First-principles data

[r2SCAN] rhombohedral elemental antimony: unit cell volume (hexagonal axes) = 187.8 Å³, number of atoms in the cell = 6
[r2SCAN] NaSr2AcO4 (P2/m): unit cell volume = 138.0 Å³, number of formula units Z = 1, volume per atom = 17.25 Å³
[r2SCAN] URh6Pb (P4/mmm): unit cell volume (8 atoms) = 127.2 Å³, volume per atom = 15.90 Å³
[r2SCAN] CrMgRbBr6 (No. 149): unit cell volume (9 atoms) = 301.9 Å³
[PBE] Hf2PbSrO6 (No. 25): unit cell volume (Z = 1) = 142.5 Å³
[r2SCAN] Cu4PdU (No. 216): unit cell volume (Z = 4) = 339.3 Å³, volume per atom = 14.14 Å³
[PET-OMAD-S (machine-learned potential)] Ti4CoAlN2 (P-6m2): unit cell volume = 96.24 Å³, number of formula units Z = 1, volume per atom = 12.03 Å³
[r2SCAN] Ga8LiNa (No. 12): unit cell volume = 381.7 Å³, number of formula units Z = 2, volume per atom = 19.08 Å³
[r2SCAN] Zr3Ba4O8Se2 (No. 139): unit cell volume = 610.6 Å³, number of atoms in the cell = 34
[HSE06] SnIn3Ag8 (No. 160): unit cell volume (hexagonal axes) = 737.6 Å³, number of atoms in the cell = 36
[PBEsol] AlMnF5 (No. 71): unit cell volume = 170.8 Å³, number of formula units Z = 2
[HSE06+D3] Cd2SCl2 (No. 164): unit cell volume = 111.5 Å³, number of atoms in the cell = 5
[PBEsol] W5Mo2 (No. 166): unit cell volume (hexagonal axes, 21 atoms) = 327.5 Å³, volume per atom = 15.59 Å³
[HISS] Ag5Ba (No. 216): unit cell volume = 544.1 Å³, number of atoms in the cell = 24
[PBEsol] CaSrPI (No. 25): unit cell volume (Z = 1) = 165.1 Å³, volume per atom = 41.27 Å³
[r2SCAN] Hf4Ca4O11 (No. 6): unit cell volume = 254.2 Å³, number of atoms in the cell = 19
[PBE] V2TiWSe8 (No. 12): unit cell volume (24 atoms) = 488.9 Å³
[PBE] Al2PtCo (No. 123): unit cell volume = 53.16 Å³, number of formula units Z = 1
[r2SCAN] AlNi3Li2O6 (No. 5): unit cell volume (24 atoms) = 204.0 Å³
[SevenNet-l3i5 (machine-learned potential)] Ir3S2Te4 (No. 12): unit cell volume (Z = 2) = 403.0 Å³
[SevenNet-0 (machine-learned potential)] Al4Nb2Sc (No. 139): unit cell volume = 253.2 Å³, number of atoms in the cell = 14
[r2SCAN] Bi2TlRbS4 (No. 166): unit cell volume (hexagonal axes, 24 atoms) = 674.2 Å³
[r2SCAN+rVV10] hexagonal iron monogermanide: unit cell volume (6 atoms) = 88.21 Å³, volume per atom = 14.70 Å³
[r2SCAN] In5AuCa (No. 123): unit cell volume (7 atoms) = 174.2 Å³